crystal  space group  theory  remark  result
tungsten vanadium oxide (WV₃O₈)  Pmmm, no. 47  LAK  another spin order may be lower  total magnetic moment per formula unit 4.25 μB
CoBr2·2H2O  C2/m  r2SCAN+U+rVV10  -  magnetic moment per formula unit 0.00 μB
Sc2Co2N3Cl3  P-6m2  PBE  not the ground state  total spin moment 3.93 μB per formula unit
Pt2WO5  P1  r2SCAN  -  net moment per formula unit 0.01 μB
Cs3Rb(O2)4  I-42m  r2SCAN  the magnetic order is undecided  net magnetic moment per formula unit 0.00 μB
calcium silver sulfide (CaAg₂S₂)  P4₁2₁2, no. 92  r2SCAN+rVV10  -  magnetic moment per formula unit 0.00 μB
KO₆ScSi₂  C2/c, no. 15  r2SCAN  -  total magnetic moment 0.00 μB/formula unit
ClFGa₃La₄Si₃  R3m, no. 160  r2SCAN+rVV10  -  total spin moment 0.00 μB per formula unit
Ce₂Fe₂O₃S₂  I4/mmm, no. 139  HSE06  doubtful  magnetic moment 6.00 μB/formula unit
Sr2CoO2Cl2  I4/mmm  r2SCAN+U  -  magnetic moment 0.00 μB per formula unit
Li-Ir compound Li₃Ir₂  P6₃/mmc, no. 194  PBEsol  -  total magnetic moment 0.00 μB/formula unit
UNpFeB6  Pbam  r2SCAN  -  net moment 5.37 μB/formula unit
ZrTa2S6  C2/m  r2SCAN+rVV10  -  net moment per formula unit 0.00 μB
KTl2CrO3  Pnma  PBE+U  another spin order may be lower  net moment 2.98 μB per formula unit
rubidium aluminum antimonide (RbAlSb₂)  P4₂/mnm, no. 136  r2SCAN+rVV10  -  magnetic moment 0.00 μB per formula unit
Al₂AsLiSe₂  I-4m2, no. 119  r2SCAN+rVV10  -  magnetic moment per formula unit 0.00 μB
Fe₂LaNP  Cmcm, no. 63  r2SCAN  -  net magnetic moment per formula unit 0.00 μB
WMoN4  P21  r2SCAN  -  total spin moment 0.00 μB/formula unit
Ni-Fe compound NiFe  P4mm, no. 99  PW91  another spin order may be lower  net magnetic moment 3.18 μB/formula unit
tantalum rhenium telluride (TaReTe₄)  Pmma, no. 51  PBE  -  magnetic moment 0.00 μB/formula unit
YMnRuC2  I-4m2  r2SCAN  -  magnetic moment 2.38 μB/formula unit
CrSeSO8  Cm  rev-vdW-DF2  another spin order may be lower  net magnetic moment 2.00 μB per formula unit
Ba-Sr-Mg compound Ba₃Sr₂Mg  Cmmm, no. 65  r2SCAN  -  net magnetic moment 0.00 μB per formula unit
tantalum tungsten nitride (TaWN₂)  P-6m2, no. 187  PBEsol  -  net magnetic moment 0.00 μB per formula unit
lithium ruthenium hydride (Li₂RuH₈)  P1, no. 1  r2SCAN+rVV10  -  magnetic moment 0.00 μB/formula unit
Mn-Fe-Co-Pd compound MnFe₈Co₃Pd₄  P4mm, no. 99  PBEsol  another spin order may be lower  magnetic moment per formula unit 28.15 μB
silver palladium iridium fluoride (Ag₂PdIrF₈)  P-1, no. 2  r2SCAN  -  total magnetic moment 0.00 μB/formula unit
Bi16NiPtTi14O56  C2  r2SCAN  -  net magnetic moment per formula unit 2.00 μB
MgSbS2Br  C2/m  rev-vdW-DF2  -  magnetic moment 0.00 μB/formula unit
magnesium indium oxide (MgIn₂O₄)  P4₁22, no. 91  r2SCAN  -  net magnetic moment 0.00 μB/formula unit
K4CdAsP  P21/m  r2SCAN  -  magnetic moment 0.00 μB per formula unit
manganese gallium fluoride (MnGaF₅)  C2/c, no. 15  r2SCAN+U+rVV10  -  net magnetic moment 0.00 μB/formula unit